Ta2Hf2B2C3 (P-6m2) | r2SCAN | net moment 0.00 μB per formula unit
monoclinic copper niobate | r2SCAN | net moment 0.00 μB per formula unit
PtAgSe2 (R3m) | r2SCAN+rVV10 | net moment 0.00 μB per formula unit
Cu2RhCoSc4 (R-3m) | r2SCAN | net moment 0.42 μB per formula unit
ScK3Br6 (P2_1/c) | HSE06 | net moment 0.00 μB per formula unit
Ni3RuCu3Mo (Amm2) | vdW-DF (remark: another spin order may be lower) | net moment 1.24 μB per formula unit
MnS (manganese sulfide) (P4/nmm) | r2SCAN | net moment 0.00 μB per formula unit
Co12Sc2As7 (P-6) | r2SCAN | net moment 9.32 μB per formula unit